Computed values

Compound & Space group & Method & Conventional cell volume [Å³] & Number of formula units Z \\
\hline
Zr$_8$GeSi$_7$ & P$\bar{1}$ & DFT (r2SCAN) & 569.6 & 2 \\